Calculated properties

formula, space group, system, theory, result
Ca7MnZr8(BO3)16, R-3, -, r²SCAN, heat of formation -3.12 eV atom⁻¹
K4Pb3O8, R-3m, -, r²SCAN, net magnetic moment μ 0.00 Bohr magnetons per atom
Ag7Te2Se2, Cm, -, r²SCAN, average Bader charge of Ag 0.23 e; average Bader charge of Te -0.28 e; average Bader charge of Se -0.52 e
In3Ga5Se5S3, P3m1, -0.75% biaxial strain in the (0001) plane, r2SCAN+D3(BJ), lattice strain perpendicular to the (0001) planes 0.483 %